[r2SCAN] Cs3RbAu2P2 (space group Pm): average distance between Cs and its 15 nearest neighbours = 3.928 angstrom